Computed values

CmH$_2$At (No. 166) by r2SCAN+rVV10 → M$_{tot}$ 0.00 μB per formula unit
CmTe2O5Br (I4/mmm) by r2SCAN+rVV10 → M$_{tot}$ 0.00 μB per formula unit